formula & space group & method & wire-grid extinction ratio (ER) at λ = 365 nm [dB] & transmission of the wire grid at 365 nm [%] \\
\hline
HfTe$_{5}$ & Cmcm, orthorhombic & Meep, on r²SCAN & 22.3 & 66 \\
Hg$_{3}$Te$_{2}$Se & Imm2, orthorhombic & Meep, on r²SCAN+rVV10 & 16.9 & 69 \\
Ba$_{2}$Mg$_{6}$Pb$_{3}$ & P-62m, hexagonal & Meep, on r²SCAN & 27.0 & 69 \\